DFT results

crystal	space group	functional	remark	result
half-Heusler LiZnP	-	r2SCAN+D4	-	cell volume (Z = 4) 183.5 Å³
Y4RuIn3	P4/mmm	r²SCAN	-	cell volume (8 atoms) 197.8 Å³
B1 MnO	-	GGA-PBE	not the ground state	cell volume 90.35 Å³; number of formula units Z 4
Ga2O3	R3m	PET-OMat-S+D3(BJ) (machine-learned potential)	-	cell volume (hexagonal axes, 15 atoms) 157.4 Å³